Calculated properties

According to LDA+SOC, ZnTe has a cell volume V of 217.1 Å³, a number of formula units Z of 4 and a volume per atom of 27.14 Å³.
At the r²SCAN+rVV10 level, Ag2MgSiSe4 (I-4) shows a volume of the unit cell of 396.0 Å³ and a number of formula units Z of 2.
According to SG4, Hf4RhZn (P4/mmm) has a unit cell volume (Z = 1) of 111.8 Å³.
At the LAK level, Al2CuIr (P6_3mc) shows a unit cell volume of 118.4 Å³ and a number of atoms in the cell of 8.
At the r2SCAN meta-GGA level, Cu3ScY2 (P4/mmm) shows a unit cell volume (6 atoms) of 116.6 Å³.
According to MACE-MPA-0 (machine-learned potential), Ir2Si (Fm-3m) has a cell volume V (12 atoms) of 180.8 Å³.
According to HSE06+D3, 3C-SiC has a conventional cell volume of 80.48 Å³ and a number of formula units Z of 4.
According to vdW-DF3-opt2, B2 HfRu (Pm-3m) has a volume of the conventional unit cell of 33.40 Å³ and a number of atoms in the cell of 2.
At the DFT (PBEsol) level, Sn3Y5LaN2 (Imm2) shows a unit cell volume (Z = 2) of 547.8 Å³.
According to PET-OMat-S (machine-learned potential), SnGaZnSb3 (Imm2) has a conventional cell volume (12 atoms) of 384.0 Å³ and a volume per atom of 32.00 Å³.
According to MACE-MPA-0 (machine-learned potential), BiScCa2O6 (Fm-3m) has a cell volume V (40 atoms) of 568.0 Å³.
According to PET-MAD-S 1.6 (machine-learned potential), InCd2AgS4 (I-42m) has a unit cell volume (16 atoms) of 399.9 Å³.
At the DFT (PBEsol) level, VLaO3 (Imma) shows a unit cell volume of 229.7 Å³ and a number of formula units Z of 4.
According to DFT (PBE), CaGe2O5 (P-1) has a unit cell volume of 189.7 Å³ and a number of formula units Z of 2.
According to r2SCAN meta-GGA, SrGa2As2 (P2/m) has a unit-cell volume (Z = 4) of 487.4 Å³ and a volume per atom of 24.37 Å³.
At the DFT (PBEsol) level, PbCo7 (I4/mmm) shows a cell volume V (Z = 2) of 188.3 Å³.
At the r2SCAN meta-GGA level, Ca2OBr2 (P21/m) shows a unit-cell volume of 262.1 Å³ and a number of formula units Z of 2.
According to DFT (PBEsol), LaFe2P2 (I4/mmm) has a conventional cell volume (Z = 2) of 152.8 Å³.
According to DFT (PBEsol), Zr3GeO8 (I-42m) has a unit cell volume of 261.0 Å³ and a number of atoms in the cell of 24.
At the r2SCAN meta-GGA level, Rb3K3Te2SSe3 (R3) shows a unit-cell volume (hexagonal axes, 36 atoms) of 1417 Å³ and a volume per atom of 39.37 Å³.
According to r²SCANh, Zn4Cd3HgMg8S16 (I-4m2) has a unit-cell volume of 1436 Å³ and a number of formula units Z of 2.
According to PET-MAD-S 1.6+D3(BJ) (machine-learned potential), Al2Ga4SeS5 (Cm) has a unit cell volume (24 atoms) of 528.5 Å³.
According to MACE-MPA-0 (machine-learned potential), Nb3TaO10 (P1) has a conventional cell volume of 178.0 Å³ and a number of formula units Z of 1.
At the DFT (PBEsol) level, AlCuRuPt (P4_2/mmc) shows a cell volume V (8 atoms) of 105.1 Å³.
At the r2SCAN meta-GGA level, CuSe2 (C2/m) shows a cell volume V of 369.5 Å³, a number of formula units Z of 6 and a volume per atom of 20.53 Å³.
According to MACE-MPA-0 (machine-learned potential), GaAuZr4 (I422) has a unit cell volume (Z = 2) of 251.2 Å³ and a volume per atom of 20.93 Å³.
At the r2SCAN meta-GGA level, CoScGe (P-62m) shows a unit-cell volume (9 atoms) of 140.5 Å³ and a volume per atom of 15.61 Å³.
At the r2SCAN meta-GGA level, La18Mn8AlSb36 (C2) shows a unit-cell volume of 3737 Å³ and a number of formula units Z of 2.
At the MACE-MPA-0 (machine-learned potential) level, AlInNSb (P3m1) shows a cell volume V of 89.02 Å³ and a number of formula units Z of 1.
According to PET-OMat-S (machine-learned potential), AgGaS2 (R-3m) has a cell volume V (hexagonal axes) of 218.0 Å³, a number of atoms in the cell of 12 and a volume per atom of 18.17 Å³.
At the PET-MAD-S 1.6 (machine-learned potential) level, CdTi2 (C2/m) shows a unit cell volume of 109.0 Å³ and a number of formula units Z of 2.
According to DFT (PBEsol), L12 Mg3In (Pm-3m) has a unit cell volume (Z = 1) of 88.15 Å³ and a volume per atom of 22.04 Å³.